CaCrF6 (space group R-3, no. 148); GGA-PBEsol (remark: doubtful: two programs disagree under PBEsol); unit cell volume (hexagonal axes) 378.6 Å³; number of formula units Z 3